{"compound": "GaPOS₃", "space_group": "P1, no. 1", "method": "DFT-r2SCAN", "principal EFG component Vzz at the Ga site [×10²¹ V/m²]": -3.29, "quadrupole asymmetry parameter for gallium": 0.88, "Ga quadrupolar coupling magnitude [MHz]": 13.6, "highest ν_NQR(Ga) [MHz]": 7.62, "principal EFG component Vzz at the P site [×10²¹ V/m²]": 0.65, "quadrupole asymmetry parameter for phosphorus": 0.93}
{"compound": "Ba₂LuAsO₆", "space_group": "Fm-3m, no. 225", "method": "vdW-DF2", "Voigt-Reuss-Hill Poisson ratio ν_VRH": 0.234, "speed of sound (longitudinal, polycrystalline) [km/s]": 5.795, "polycrystalline transverse sound velocity [km/s]": 3.417, "elastic Debye temperature θD [K]": 460.7}
{"compound": "Ni₄Rh₄Zn", "space_group": "I4/mmm, no. 139", "method": "DFT-r2SCAN", "optical reflectivity R at 450 nm [%]": 65, "optical reflectivity R at 550 nm [%]": 68, "optical reflectivity R at 633 nm [%]": 73, "optical reflectivity R at 650 nm [%]": 73}
{"compound": "K₄InIBr₄", "space_group": "I4/m, no. 87", "method": "DFT-r2SCAN", "maximum phonon frequency at Γ (simulation cell) [cm-1]": 129.4, "energy of mixing ΔE_mix (reference states: K₄InBr₅ and K₄InI₅, both in space group I4/m) [meV atom⁻¹]": 4.608}
{"compound": "Sr₃Al₂TiO₉", "space_group": "P-3m1, no. 164", "method": "DFT-r2SCAN", "principal EFG component Vzz at the Al site [×10²¹ V/m²]": 0.03, "principal EFG component Vzz at the Ti site [×10²¹ V/m²]": -0.24, "quadrupole asymmetry parameter for titanium": 0.00, "Ti quadrupolar coupling magnitude [MHz]": 1.41, "highest ν_NQR(Ti) [MHz]": 0.302}
{"compound": "C₂N₄O₄S₃", "space_group": "C2/c, no. 15", "system": "at p = 4.5 GPa", "method": "DFT (LDA)", "harmonic mean of the directional hole effective masses [mₑ]": 1.545}
{"compound": "Zr3Ni2In3", "space_group": "P-62m", "method": "DFT-r2SCAN", "optical reflectivity R at 450 nm [%]": 50, "optical reflectivity R at 550 nm [%]": 56, "optical reflectivity R at 633 nm [%]": 53, "optical reflectivity R at 650 nm [%]": 53}
{"compound": "A-site-ordered spinel CuInCr₄Se₈", "method": "DFT-r2SCAN", "principal EFG component Vzz at the Cu site [×10²¹ V/m²]": 0.00, "principal EFG component Vzz at the In site [×10²¹ V/m²]": 0.00, "principal EFG component Vzz at the Cr site [×10²¹ V/m²]": -1.09, "quadrupole asymmetry parameter for chromium": 0.00, "Cr quadrupolar coupling magnitude [MHz]": 3.96, "highest ν_NQR(Cr) [MHz]": 1.98}
{"compound": "NdNi₂Si₂", "space_group": "I4/mmm, no. 139", "system": "(105) facet, nonmagnetic calculation", "method": "DFT-PBEsol", "E_surf [J m-2]": 1.71}
{"compound": "Hf₂N₂S", "space_group": "Immm, no. 71", "system": "Al replacing Hf", "method": "DFT-HSE06", "remark": "further charges may be stable", "(3+/−) CTL above the VBM [eV]": 0.33, "(3+/−) CTL below the CBM [eV]": 2.88}
{"compound": "Zr₂N₂Se", "space_group": "P6₃/mmc, no. 194", "system": "at p = 12 GPa", "method": "SevenNet-0 (machine-learned potential)", "lowest zone-centre optic mode frequency (negative when imaginary) [cm-1]": 64.07}
{"compound": "Y₃SiS₂", "space_group": "Immm, no. 71", "method": "DFT-r2SCAN", "orbital-resolved DOS at EF for Y 4d (eV⁻¹ per Y atom)": 0.41, "orbital-resolved DOS at EF for Si 3p (eV⁻¹ per Si atom)": 0.14, "orbital-resolved DOS at EF for S 3p (eV⁻¹ per S atom)": 0.054}
{"compound": "MgCu₉Sn₂", "space_group": "C2/m, no. 12", "system": "neutral Cu-on-Sn antisite, relative to the pure elements, supercell of 36 atoms", "method": "SevenNet-0 (machine-learned potential)", "energy of formation [eV]": 0.17}
{"compound": "Na₂LiInI₄", "space_group": "Cmcm, no. 63", "method": "r2SCAN+rVV10", "average Bader charge of Na [e]": 0.87, "average Bader charge of Li [e]": 0.89, "average Bader charge of In [e]": 0.67, "average Bader charge of I [e]": -0.82}
{"compound": "CoGa₂Se₄", "space_group": "I-4, no. 82", "method": "r2SCAN shifted to the HSE06 gap", "no(589 nm)": 2.77, "nc(589 nm)": 2.72}
{"compound": "Sc2CI2", "space_group": "P-3m1", "method": "r2SCAN+D3(BJ)", "E_form [eV/atom]": -1.28}